Calculated properties

| Crystal | Space group | System | Theory | Result |
|---|---|---|---|---|
| C14H11LiO4 | P-1 | N on O's site, site 2i at 0.47 0.93 0.12, in equilibrium with the phases into which the crystal would decompose | r2SCAN+rVV10 with HSE06 band edges | formation energy with Fermi level at valence band top (charge +1) 3.21 eV; formation energy with Fermi level at valence band top (charge 0) 2.67 eV; formation energy with Fermi level at valence band top (charge -1) 4.83 eV |
| Sr2Nb2O7(010) (Cmc21)/BaSnO3(110) (Pm-3m) heterostructure | - | - | r2SCAN+rVV10 with HSE06 band edges | valence offset (film less substrate) -0.141 eV; conduction offset (film less substrate) 1.33 eV |